Calculated properties

3C-SiC(001) with a Hf2Au overlayer / DFT-r2SCAN / γ_int 1.36 J/m²
4H-SiC(0001) with a HfAl3 overlayer / DFT-r2SCAN / γ_int 1.84 J/m²
AlSb(001) with a Mo2C overlayer / DFT-r2SCAN / γ_int 1.39 J/m²
Si(111) with a WC overlayer / DFT-r2SCAN / γ_int 2.45 J/m²
AlN(0001) with an Yb3Si5 overlayer / DFT-r2SCAN / γ_int 1.30 J/m²
Cd2SeTe(001) with a PdCu overlayer / DFT-r2SCAN / γ_int 0.45 J/m²
AlGaSb2(001) with a WSi2 overlayer / DFT-r2SCAN / γ_int 2.20 J/m²
4H-SiC(000-1) with a VP overlayer / DFT-r2SCAN / γ_int 1.25 J/m²
Ge(110) with a Mo3Si overlayer / DFT-r2SCAN / γ_int 1.58 J/m²
ZnO(10-10) with a NiZn overlayer / DFT-r2SCAN / γ_int 1.22 J/m²
Zr2Ga on InAlAs2(001) / DFT-r2SCAN / γ_int -0.32 J/m²
MgLa on SiGe(001) / DFT-r2SCAN / γ_int -1.42 J/m²
AlP(001) with a Pt2Sn3 overlayer / DFT-r2SCAN / γ_int 0.87 J/m²
IrO2 on CdTe(110) / DFT-r2SCAN / γ_int -0.13 J/m²